First-principles data

Fe6Ge2P [P-62m] | r2SCAN meta-GGA | site-resolved magnetic moment (Ge): -0.09 Bohr magnetons | site-resolved magnetic moment (P): -0.08 Bohr magnetons
PaPuGa6 [P-6m2] | r2SCAN meta-GGA | site-resolved magnetic moment (Pa): -0.66 Bohr magnetons | site-resolved magnetic moment (Pu): 4.98 Bohr magnetons
GdPuO4 [I41/amd] | r2SCAN+U | site-resolved magnetic moment (Gd): 6.87 Bohr magnetons | site-resolved magnetic moment (Pu): 3.00 Bohr magnetons | site-resolved magnetic moment (O): -0.08 Bohr magnetons
FeMnMo [Imma] | r2SCAN meta-GGA | site-resolved magnetic moment (Mo): -0.09 Bohr magnetons | site-resolved magnetic moment (Fe): 1.63 Bohr magnetons
Ni8Pd2Cu [P-1] | r2SCAN meta-GGA | site-resolved magnetic moment (Pd): 0.23 Bohr magnetons
Ni2Eu2Si [Immm] | r2SCAN meta-GGA | site-resolved magnetic moment (Eu): 6.78 Bohr magnetons | site-resolved magnetic moment (Ni): -0.14 Bohr magnetons | site-resolved magnetic moment (Si): -0.04 Bohr magnetons
Cu2Pd9Mn [P4/mmm] | r2SCAN meta-GGA | site-resolved magnetic moment (Mn): 4.17 Bohr magnetons
Pt6FeMg [P4/mmm] | r2SCAN meta-GGA | site-resolved magnetic moment (Fe): 3.56 Bohr magnetons
AlPdNaF6 [P-31c] | r2SCAN meta-GGA | site-resolved magnetic moment (Pd): 1.43 Bohr magnetons | site-resolved magnetic moment (F): 0.07 Bohr magnetons
Mn6Mg4RbO15 [Im-3m] | r2SCAN meta-GGA | site-resolved magnetic moment (Mn): 2.96 Bohr magnetons
PuLiRb2I5 [Cmc21] | r2SCAN+U | site-resolved magnetic moment (Pu): 5.67 Bohr magnetons
AlNi3Nb2 [P63/mmc] | r2SCAN meta-GGA | site-resolved magnetic moment (Nb): 0.55 Bohr magnetons | site-resolved magnetic moment (Ni): 0.40 Bohr magnetons